DFT results

r2SCAN meta-GGA run on NiAl3 (space group #62) finished: intensity reflection coefficient at 450 nm = 62 %, intensity reflection coefficient at 550 nm = 58 %, intensity reflection coefficient at 633 nm = 63 %, intensity reflection coefficient at 650 nm = 64 %
r2SCAN meta-GGA run on Ag3PO4 (space group #218), (100) surface, terminated by half a plane of Ag over 2 O finished: outward shift δz of outer Ag atoms with respect to mid-slab = -0.41 Å
r2SCAN meta-GGA run on FeNi (space group Fd-3m) finished: ε″ (interband, 0.5 eV) = 74, ε″ (interband, 0.75 eV) = 30, ε″ (interband, 1 eV) = 15, ε″ (interband, 1.25 eV) = 14, ε″ (interband, 1.5 eV) = 17, ε″ (interband, 2 eV) = 24
r2SCAN meta-GGA run on double perovskite Sr2YSbO6, at 300 K finished: median MFP of heat-carrying phonons = 31 nm, median phonon group velocity (heat-carrying modes) = 3.1 km/s, median τ_ph (heat carriers) = 8.9 ps
r2SCAN+rVV10 run on FrK4Br5 (space group #71) finished: conduction-band effective mass = 0.39 mₑ
r2SCAN meta-GGA run on Cs2TlVF6, (110) surface slab, about 13 Å thick finished: ionisation energy = 3.71 eV
r2SCAN+rVV10 run on Ba2Ca2Rh (space group #12) finished: calculated energy gap = 0.00 eV
r2SCAN+rVV10 run on FeC6N2H4Br2 (space group #26) finished: layer exfoliation energy = 18.0 meV/Å^2, per-atom exfoliation energy = 36 meV per atom, single-layer ionization energy (IE) = 4.26 eV, χ (monolayer) = 3.52 eV, monolayer thickness excluding van der Waals radii = 9.30 Å
r2SCAN meta-GGA run on La8Ga2Ti2O19 (space group #6) finished: gallium 4p occupation number per atom = 0.8, occupied Ga 4p band center relative to the valence band maximum = -2.89 eV, titanium 3d occupation number per atom = 2.0, occupied Ti 3d band center relative to the valence band maximum = -2.97 eV, oxygen 2p occupation number per atom = 4.8, occupied O 2p band center relative to the valence band maximum = -1.82 eV
r2SCAN+D3(BJ) run on NiTe, 2D sheet, two layers, parallel, Te over Ni finished: density of states within about 0.2 eV of the Fermi energy = 0.741 states/eV per atom, interlayer binding energy of the bilayer = 0.630 J m-2
r2SCAN meta-GGA run on Ti6Ni5Cu (space group #2) finished: max. atomic-sphere spin moment m_s = 0.67 μB
r2SCAN meta-GGA run on ordered Hf0.5Ti0.5O2 (space group #1), neutral missing Ti atom, site 1a at 0.0 0.38 0.24, Ti-rich finished: formation energy = 14.31 eV
r2SCAN meta-GGA run on La2Ir4ZnAs3 (space group #115) finished: absolute value of the nuclear quadrupole coupling constant of zinc = 0.435 MHz
r2SCAN meta-GGA run on LaBi3Mn4O12 (space group #6), (001) surface, terminated by 2 O over Bi, O, 2 Mn, O, Bi, 2 O, 2 O and LaO and, on the other side, terminated by 2 O over Bi, O, 2 Mn and LaO finished: γ_avg = 0.79 J m-2, mean direction-averaged surface stress (tensile positive) = 2.8 N/m
r2SCAN+U run on Cs4KLiFe2F12 (space group R-3m) finished: Néel transition temperature = 0.46 K, T_MF = 0.82 K, Curie–Weiss temperature = -1.1 K, magnon bandwidth W = 0.098 meV
r2SCAN+rVV10 run on β-MnS (space group #216) finished: m_spin(Mn) = 4.09 μB [observed: ordered moment 5 μB (β, zinc blende, for Mn)]
r2SCAN+U run on ZnNi4O5 (space group #12), (31-2) surface, terminated by ZnNi4O5 over ZnNi4O5 finished: local magnetic moment of the topmost Ni atoms = 1.65 μB
r2SCAN meta-GGA run on KMo4O6 (space group P4/mbm) finished: net magnetic moment μ = 0.00 μB/atom
r2SCAN meta-GGA run on Ca3MnN3 (space group #63), at 300 K finished: median MFP of heat-carrying phonons = 26 nm, median phonon group velocity (heat-carrying modes) = 3.6 km/s, median τ_ph (heat carriers) = 6.3 ps
r2SCAN+rVV10 with HSE06 band edges run on antifluorite Rh2P (100)/cubic GaSb (100) interface (remark: this method failed a lab check: a barrier's change between two metals on one substrate) finished: n-type Schottky barrier = 0.44 eV, p-type Schottky barrier = 0.17 eV
r2SCAN+rVV10 run on Sr3YSe4 (space group Cmmm) finished: unscreened Drude plasma energy = 3.22 eV, minimum principal-axis bare plasma energy ħω_p,min = 3.05 eV, lowest-energy plasmon = 1.45 eV, width of the transparent region above the plasmon frequency = 2.17 eV, absorptance averaged over the solar spectrum in the opaque limit = 71 %, T_vis of a 10 nm film = 94 %
MACE-MPA-0 (machine-learned potential) run on Zr5Ga (space group #123) finished: lowest Γ-point phonon frequency excluding acoustic modes (imaginary reported as negative) = 61.73 cm⁻¹
r2SCAN meta-GGA run on V10Si6N (space group #162) finished: N magnetic moment = -0.03 μB
r2SCAN with HSE06 band edges run on monoclinic HfO2 (space group #14), substitutional Ho impurity at the Hf site finished: free-to-bound emission linewidth at 300 K (electron capture in charge state 0) = 0.62 eV
DFT (PBEsol) run on Al2In2PAsSb2 (space group #8) finished: longitudinal sound velocity v_l (polycrystalline) = 4.431 km/s, transverse sound velocity v_t of the polycrystalline aggregate = 2.427 km/s, Debye temperature (elastic) = 266.2 K
r2SCAN+rVV10 run on Sr5CaTe6 (space group #12) finished: r.m.s. amplitude of vibration of tellurium parallel to the a axis at 298 K = 0.105 Å, RMS atomic displacement (Te, b axis, 298 K) = 0.105 Å, rms thermal displacement of Te atoms parallel to c at 298 K = 0.105 Å
r2SCAN meta-GGA run on BaAu2Si2 (space group I4/mmm) finished: ratio of absorption cross-section to particle volume for a small sphere suspended in water at wavelengths of 400 to 700 nm = 18 μm²/μm³, ratio of absorption cross-section to particle volume for a small sphere suspended in water at wavelengths of 700 to 1350 nm = 8.2 μm²/μm³
r2SCAN+U shifted to the HSE06 gap run on Fe3(SO4)4·2H2O (space group P21/c) finished: n(0) = 1.81, optical dielectric constant = 3.26, real part of the complex refractive index at 589 nm = 1.82, static electronic birefringence = 0.025, birefringence (λ = 589 nm) = 0.141, optical absorption edge at 1 μm⁻¹ (direct transitions only) = 1.09 eV
HSE06 hybrid DFT run on 4H-SiC (space group P63mc), P on Si's site next to a vacancy of C (remark: shallow levels aren't counted) finished: max. stable charge state = 3 e, min. stable charge state = -1 e
r2SCAN+rVV10 run on cubic AlAs (110)/tetragonal AlInP2 (100) [zincblende (110)] interface, lattice match 3 (remark: this method missed its lab check) finished: VBM of AlAs relative to AlInP2 = 0.05 eV, CBM of AlAs relative to AlInP2 = -0.08 eV
r2SCAN+rVV10 run on Sc3FeC4 (space group #71) finished: adhesion energy per unit area on Cu(111) calculated with r2SCAN+rVV10 = 2.55 J m-2, ratio of work of adhesion to work of cohesion for the interface with Cu(111) (DFT, r2SCAN+rVV10) = 0.685
HSE06+SOC run on In3AlO6 (space group R-3), electrons finished: thermopower at 900 K for a doping level of 1e+18 cm⁻³ = -464 uV/K, thermopower at 900 K for a doping level of 1e+19 cm⁻³ = -270 uV/K, thermopower at 900 K for a doping level of 1e+20 cm⁻³ = -105 uV/K